DFT results

Compound, Symmetry, Functional, Remark, Result
Li8Cd4InSn2SbTe16, "P-4m2, no. 115", r2SCAN+rVV10, -, volume of the unit cell (32 atoms) 1035 Å³; volume per atom 32.34 Å³
UAu2, "P6/mmm, no. 191", DFT-LDA, not the ground state, volume of the unit cell (Z = 1) 56.76 Å³